First-principles data

Task: estimate the r2SCAN+rVV10+SOC result for Zr2B (R-3m).
Answer: conventional cell volume (hexagonal axes) 304.1 Å³ and number of atoms in the cell 18

Q: What does r²SCAN give for MnRuOs$_3$ (Cmcm, No. 63)?
A: The unit-cell volume (20 atoms) is 274.6 Å³ and the volume per atom is 13.73 Å³.

Task: estimate the SevenNet-0 (machine-learned potential) result for Ag$_8$Cu (P$\bar{1}$, No. 2).
Answer: unit cell volume 156.9 Å³ and number of atoms in the cell 9

Task: estimate the PBE+U result for MnSbO$_3$ (C2/m, No. 12).
Answer: unit cell volume (60 atoms) 766.8 Å³ and volume per atom 12.78 Å³

Q: What does r²SCAN give for MgPt$_7$ (Fm$\bar{3}$m, No. 225)?
A: The unit cell volume is 487.0 Å³, the number of atoms in the cell is 32 and the volume per atom is 15.22 Å³.

Q: What does DFT-LDA give for In$_2$GeF$_4$ (I4/mmm, No. 139)?
A: The cell volume V (14 atoms) is 224.6 Å³ and the volume per atom is 16.05 Å³.

Task: estimate the r²SCAN result for Ca$_4$SeTe$_3$ (Cmmm, No. 65).
Answer: cell volume V 495.9 Å³ and number of formula units Z 2

Q: What does r²SCAN give for TaPd$_7$ (Fm$\bar{3}$m, No. 225)?
A: The unit cell volume (Z = 4) is 484.1 Å³ and the volume per atom is 15.13 Å³.

Q: What does r²SCAN give for W17InAs2 (P4/mmm)?
A: The volume of the unit cell is 341.6 Å³ and the number of atoms in the cell is 20.

Q: What does r2SCAN+U give for SrCaMnTiO$_6$ (Pma2, No. 28)?
A: The unit cell volume is 223.0 Å³ and the number of formula units Z is 2.

Q: What does PET-OMAD-S (machine-learned potential) give for InS (F-43m)?
A: The cell volume (Z = 4) is 242.7 Å³.

Task: estimate the GGA-PBEsol result for CoPd$_5$HfGe$_4$ (Amm2, No. 38).
Answer: volume of the conventional unit cell 332.4 Å³ and number of atoms in the cell 22

Q: What does GGA-PBEsol give for KRhF$_6$ (R$\bar{3}$, No. 148)?
A: The cell volume V (hexagonal axes, Z = 3) is 350.3 Å³.

Task: estimate the vdW-DF2 result for CeRhAs (Pnma, No. 62).
Answer: unit cell volume 273.0 Å³ and number of atoms in the cell 12

Task: estimate the r2SCAN+rVV10 result for Cs$_2$ZrCl$_6$ (P$\bar{3}$m1, No. 164).
Answer: unit cell volume (Z = 1) 269.1 Å³

Q: What does r²SCAN give for wurtzite GaAs (P63mc)?
A: The volume of the conventional unit cell (4 atoms) is 90.96 Å³.

Task: estimate the r²SCAN result for Sc$_2$RhAl$_3$ (P6$_3$/mmc, No. 194).
Answer: volume of the unit cell 410.9 Å³ and number of formula units Z 4

Q: What does r²SCAN give for NaSbO3 (Fd-3m)?
A: The cell volume is 1080 Å³ and the number of formula units Z is 16.

Task: estimate the SCAN+rVV10 result for Xe (P6$_3$/mmc, No. 194).
Answer: unit cell volume (2 atoms) 115.4 Å³

Task: estimate the GGA-PBEsol result for La$_2$NiSi$_6$ (Amm2, No. 38).
Answer: unit cell volume (18 atoms) 342.1 Å³

Q: What does GGA-PBE give for La3Lu5O12 (Pm)?
A: The cell volume (Z = 1) is 291.2 Å³.

Q: What does DFT-LDA give for BaSrTi$_2$O$_6$ (Amm2, No. 38)?
A: The unit cell volume (20 atoms) is 237.0 Å³.

Q: What does GGA-PBEsol give for rock salt LiBr?
A: The unit cell volume is 158.6 Å³, the number of atoms in the cell is 8 and the volume per atom is 19.82 Å³.

Task: estimate the r²SCAN result for Sr3WN3 (P63/m).
Answer: unit cell volume 291.5 Å³ and number of atoms in the cell 14

Task: estimate the rVV10 result for W (Im-3m).
Answer: unit cell volume 32.79 Å³ and number of atoms in the cell 2

Q: What does AM05 give for Cd$_2$Zn$_2$S$_3$Se (Pm, No. 6)?
A: The conventional cell volume is 183.4 Å³, the number of formula units Z is 1 and the volume per atom is 22.92 Å³.

Q: What does GGA-PBEsol give for Ag$_3$SiF$_7$ (Cm, No. 8)?
A: The cell volume is 302.1 Å³ and the number of atoms in the cell is 22.

Q: What does r²SCAN give for K$_2$Ca(SO$_4$)$_2$·H$_2$O (P2$_1$/m, No. 11)?
A: The unit cell volume is 419.2 Å³ and the number of formula units Z is 2.

Task: estimate the r²SCAN result for Ba3InRhO6 (R-3c).
Answer: cell volume (hexagonal axes, Z = 6) 1040 Å³

Q: What does GGA-PBEsol give for Cd$_3$Hg$_3$SSe$_5$ (P3m1, No. 156)?
A: The volume of the unit cell is 336.7 Å³, the number of atoms in the cell is 12 and the volume per atom is 28.06 Å³.

Q: What does SevenNet-l3i5 (machine-learned potential) give for TiNiGe$_2$ (Pmn2$_1$, No. 31)?
A: The unit cell volume is 117.6 Å³ and the number of formula units Z is 2.

Task: estimate the PET-MAD-S 1.6 (machine-learned potential) result for HgZnSe$_2$ (Cm, No. 8).
Answer: unit cell volume 415.4 Å³, number of atoms in the cell 16 and volume per atom 25.96 Å³